Crystal  Symmetry  Case  Functional  Remark  Result
cubic Ba2MgUO6  Fm-3m  (100) surface, top layer half a layer of Ba2O2, then MgUO4  r²SCAN  -  occupied surface-state level above the bulk VBM 0.20 eV; directionally averaged tensile surface stress 1.0 N/m
cubic ZnRh2Se4  Fd-3m  Zn_i  r2SCAN with HSE06 band edges  further charges may be stable  number of unpaired electrons (q = +2) 0.00; number of unpaired electrons (q = +1) 1; number of unpaired electrons (q = 0) 0.00
CsHgBr3  P3121  -  r2SCAN + spin-orbit coupling  -  intrinsic conductivity per unit relaxation time (σ/τ) at T = 900 K 0.00064 ×10¹⁸ per Ω m s
orthorhombic La3SiN4F  Pnma  at 300 kelvin  r²SCAN  -  median free path of the heat carriers 25 nm; thermal-conductivity-weighted median phonon group velocity 2.7 km/s; median heat-carrier lifetime 7.2 ps